- SrTiO₃ glass, F atom occupying an O site (F_O), site mean, εF = ε_VBM, chemical potentials taken from the total energies of the F₂ and O₂ molecules: HSE06 hybrid DFT (remark: this method failed its lab check; a learned potential made the glass; the carrier often lies away from the defect) E_f (q = -1) 4.19 eV